compound	symmetry	case	functional	remark	result
Ti3Fe2Co	P-3m1	-	r2SCAN	-	magnetic moment 0.18 Bohr magnetons per atom
Cs4Mg3H10	Cmce	Cu on Mg's site, site 4a at 0 0 0	r2SCAN with HSE06 band edges	further charges may be stable	E_ZPL (hole capture, initial charge -1) 2.60 eV; lattice reorganization energy λ (h⁺ capture, initial q = -1) 1.15 eV; mean phonon energy ħω for hole capture at q = -1 77 meV; classical NMP hole-capture barrier (initial charge state -1) 0.46 eV; emission maximum assuming radiative hole capture by a center of charge -1 1.45 eV; spectral width of the emission at T = 300 K (h⁺ capture, initial q = -1) 0.74 eV
B1 Br1 Cl1 I1	P21/m	-	PET-OMat-S+D3(BJ) (machine-learned potential)	-	lowest zone-center optical phonon frequency (negative if imaginary) 23.45 cm⁻¹
KCrF3	C2/m	(010) surface, ending in half a plane of K over F	r2SCAN+U	-	surface energy per unit area 0.43 J/m2
Zr3NbMo4N8	Pm	(11-2) surface	r2SCAN	-	surface energy per unit area 1.94 J/m2
Ni1 Sn4	Fddd	-	r2SCAN	-	real part of the dielectric constant at a wavelength of 633 nm -7.7; absorptive part ε2 of the complex permittivity for 633 nm light 35
ordered Ba0.75Ca0.25	Immm	-	r2SCAN	-	5p orbital population per Ba atom (occupied states) 6.0; barium 5p band centre (filled states only, Fermi level at zero) -14.61 eV
Au2 Ba1 In1	P63/mmc	-	r2SCAN	-	⟨q_Bader⟩(Ba) 1.35 e; ⟨q_Bader⟩(Au) -0.88 e; ⟨q_Bader⟩(In) 0.41 e
Al1 As1 S1 Zn1	R3m	free holes	r2SCAN with spin–orbit coupling	-	largest ratio of power factor to scattering time at 300 K 7.0 ×10¹⁰ W/(m K² s); largest ratio of power factor to scattering time at 600 K 22 ×10¹⁰ W/(m K² s); largest ratio of power factor to scattering time at 900 K 40 ×10¹⁰ W/(m K² s)
BaSrCaAu2	C2/m	-	r2SCAN	-	ρλ figure of merit along the worst transport axis 42.9 ×10⁻¹⁶ Ω m²
Ag1 F5 Ni1	C2/c	(010) slab, terminated by a half-occupied layer of F over 3 F	r2SCAN+U	-	surface energy per unit area 0.46 J/m2
ZrNiAl3	Pnma	-	r2SCAN	-	nearest-neighbour bond length d(Ni–Al) 2.31 Å; nearest-neighbour bond length d(Zr–Al) 2.88 Å
Bi(01-12) (R-3m) grown on Ba3P2O8(0001) (R-3m)	-	-	r2SCAN+rVV10	this method failed a lab check: work of separation	work of separation per unit area 0.32 J/m2
Ga2 Rh3 Sr1	P6/mmm	-	r2SCAN	-	main component Vzz of the EFG tensor at Sr 3.49 ×10²¹ V/m²; quadrupole asymmetry parameter for strontium 0.00; unsigned quadrupole coupling constant (QCC) of Sr 25.7 MHz; highest zero-field quadrupole resonance frequency of the Sr nuclei 4.29 MHz; main component Vzz of the EFG tensor at Rh -6.46 ×10²¹ V/m²; quadrupole asymmetry parameter for rhodium 0.80
RbCaCl3	Pnma	(001) surface	r2SCAN+rVV10	-	surface energy per unit area 0.39 J/m2
La4RuSn2	C2/m	99Ru Mössbauer spectrum	r2SCAN	-	Ru isomer shift relative to Ru metal 0.27 mm/s; ruthenium nuclear quadrupole coupling e²Qq 0.98 mm/s; main component Vzz of the EFG tensor at Ru 12.6 ×10²¹ V/m²; quadrupole asymmetry parameter for ruthenium 0.84